Computed values

Formula, Symmetry, Functional, Reflectivity (450 nm) [%], Reflectivity (550 nm) [%], Reflectivity (633 nm) [%], Reflectivity (650 nm) [%]
In3Ir2Sr2, C2/m, r2SCAN meta-GGA, 45, 43, 50, 52
Zn2Rh2Si, P4/mbm, r2SCAN meta-GGA, 43, 47, 52, 52
AuTeSe4, C2/m, r²SCAN+rVV10, 56, 52, 47, 47
Ag5Mg, Cmmm, r2SCAN meta-GGA, 70, 94, 95, 95
InZnBa, P63/mmc, r2SCAN meta-GGA, 36, 43, 58, 60
CuNi2Co, Pmmm, r2SCAN meta-GGA, 65, 67, 71, 71
ZnFe2, P-3m1, r2SCAN meta-GGA, 54, 52, 53, 54
Cu2AuIn4, R-3m, r2SCAN meta-GGA, 81, 77, 76, 77
RhNi4Sc, F-43m, r2SCAN meta-GGA, 60, 60, 61, 62
Sc6Ge2SiTe3, C2/m, r2SCAN meta-GGA, 40, 39, 44, 45
Sc5MgPd6, Immm, r2SCAN meta-GGA, 30, 38, 58, 63
AlAu2, Pnma, r2SCAN meta-GGA, 65, 66, 67, 67
Zr4CSe5, C2/m, r2SCAN meta-GGA, 36, 44, 38, 37
Zn3AuCo2, Cmmm, r2SCAN meta-GGA, 53, 54, 52, 51
Al3Mn4V, P4/mmm, r2SCAN meta-GGA, 51, 49, 50, 51
W2Cr3Fe, R-3m, r2SCAN meta-GGA, 59, 61, 62, 62
AlPtPd2, I4/mcm, r2SCAN meta-GGA, 58, 63, 61, 62
Sn3Ga4MgSr2, P-4m2, r2SCAN meta-GGA, 60, 59, 62, 62
Hf2TaTe6, C2/m, r²SCAN+rVV10, 27, 24, 40, 43
Ni2LaB2, C2/c, r2SCAN meta-GGA, 48, 51, 49, 49
AgCu8Sc3, P3m1, r2SCAN meta-GGA, 51, 55, 57, 58
In4ZnAu3La2, P-4m2, r2SCAN meta-GGA, 47, 50, 57, 58
CuTbAs2, P4/nmm, r2SCAN meta-GGA, 40, 42, 48, 48
Zn4Rh5Nb, P4/mmm, r2SCAN meta-GGA, 50, 53, 52, 53
MoPt6Al, P4/mmm, r2SCAN meta-GGA, 63, 63, 61, 61
Al3Ni4Sc2, Cmce, r2SCAN meta-GGA, 48, 54, 59, 59
Rh5TaTi2, Pbam, r2SCAN meta-GGA, 57, 55, 56, 56
TcLaSiN, P4/nmm, r2SCAN meta-GGA, 43, 40, 40, 41
Ni2Pt3Au, P4/mmm, r2SCAN meta-GGA, 64, 67, 69, 69
SmTiGe, I4/mmm, r2SCAN meta-GGA, 39, 48, 49, 49
Rh12LaB6, R-3m, r2SCAN meta-GGA, 56, 57, 59, 59
Sr2BaGeO, P4/mmm, r²SCAN+rVV10, 37, 37, 36, 36